Task: estimate the DFT-r2SCAN result for CaMg11Zn [C2/m, #12].
Answer: unscreened plasma energy of free electrons 4.89 eV, least unscreened plasma energy over polarisations 4.60 eV, lowest plasmon 10.71 eV, plasmonic quality −ε1/ε2 at 633 nm 1.8, sunlight absorbed by an opaque piece 16 % and daylight through a 10 nm film 23 %

Q: What does r²SCAN+U give for Sr4Mn3O8Cl2 [I4/mmm, #139]?
A: The electron density of states mass is 0.82 m_e, the effective density of conduction states at 300 K is 1.9e+19 per cm³, the distance to the next conduction band of its spin is 0.46 eV, the hole mass is 4.9 m_e, the hole density of states mass is 4.0 m_e and the effective density of valence states at 300 K is 2e+20 per cm³.